Simulation summary

monoclinic MgInSn4 (No. 14) / r2SCAN meta-GGA / mean Bader basin volume (Mg): 8.9 Å³ / mean Bader basin volume (In): 28.2 Å³ / mean Bader basin volume (Sn): 30.5 Å³
orthorhombic Ni4Zn3Ga (No. 51) / r2SCAN meta-GGA / mean Bader basin volume (Ni): 12.0 Å³ / mean Bader basin volume (Zn): 11.1 Å³ / mean Bader basin volume (Ga): 11.9 Å³